According to WC, tetragonal tantalum arsenide (TaAs) in I41md has a unit cell volume (Z = 4) of 138.1 Å³ and a volume per atom of 17.26 Å³. According to CHGNet 0.3.0 (machine-learned potential), Li2TaNbO6 in R3 has a unit cell volume (hexagonal axes, 30 atoms) of 331.1 Å³. At the DFT-PBEsol level, trigonal PdAuNiSn2 in P3m1 shows a unit cell volume (Z = 2) of 179.0 Å³ and a volume per atom of 17.90 Å³. According to DFT (r2SCAN), Heusler Fe2VAl has a unit cell volume (16 atoms) of 181.0 Å³.